compound; symmetry; system; functional; remark; result
monoclinic Tl₂ZrBr₂Cl₄; C2/m; -; r2SCAN+rVV10; -; "hull distance 2 meV/atom; cohesive energy 3.77 eV/atom; theoretical density 5.13 g/cm^3; formation energy E_f calculated with spin–orbit coupling (SOC) -1.624 eV/atom"
cubic Rb₂CuRhCl₆; Fm-3m; -; r²SCAN; -; "vibrational Helmholtz energy A_vib at 50 K 24 meV/atom; vibrational Helmholtz energy A_vib at 100 K 18 meV/atom; vibrational Helmholtz energy A_vib at 200 K -7 meV/atom; vibrational Helmholtz energy A_vib at 298 K -44 meV/atom; vibrational Helmholtz energy A_vib at 600 K -199 meV/atom; vibrational Helmholtz energy A_vib at 1000 K -464 meV/atom"
monoclinic Ba₂P₇Br; P2₁/m; -; r²SCAN; -; "shear modulus G 17 GPa; Young's modulus 43 GPa"
BaCu2GeS4; P3121; (10-13) surface; r2SCAN+rVV10; may be polar; γ_surf 0.74 J/m²
monoclinic Rh₆IrCu; C2/m; -; r²SCAN; -; "real permittivity ε′ at 633 nm -36; dielectric loss factor ε″ at 633 nm wavelength 32"
monoclinic Ca₂Au₂Sn; C2/c; -; r²SCAN; -; "real permittivity ε′ at 633 nm -7.4; dielectric loss factor ε″ at 633 nm wavelength 17"
monoclinic In₂UCl₄F₂; C2/m; -; r2SCAN+rVV10; -; magnetic moment per atom 0.22 μ_B/atom
tetragonal MgHgZn₂Te₄; I-42m; (001) facet; r2SCAN+rVV10; -; γ_surf 0.48 J/m²
SrMg3SnN4; Cm; +1.5% biaxial strain in the (001) plane; PBEsol; -; minimum optical phonon frequency ω_min at the Γ point (imaginary modes negative) 56.97 cm⁻¹
rhombohedral HgGeSb₂; R-3m; -; BEEF-vdW; -; "D(E) averaged from about 0.2 eV below to about 0.2 eV above E_F 0.588 states/eV per atom; mean Fermi speed 8.635 10⁵ m/s"
BaRuAl4; Pmma; -; r²SCAN; -; "interband imaginary permittivity ε″ at 3 eV 14; interband imaginary permittivity ε″ at 5 eV 8.1"
C2H5N5; P21/c; -; r2SCAN+rVV10; -; calculated minimum direct energy gap 4.34 eV